Simulation summary

[r2SCAN] La2IrSn8 [P4/mmm, #123]: average QTAIM atomic volume of La = 22.5 Å³, average QTAIM atomic volume of Ir = 24.2 Å³, average QTAIM atomic volume of Sn = 26.8 Å³
[r²SCAN+rVV10] cubic ZrO2(111)/trigonal La2O2S(0001) junction: work of interfacial separation = 0.95 J/m2, minimum atom–atom distance between film and substrate = 2.06 Å, interfacial dipole = 1.13 eV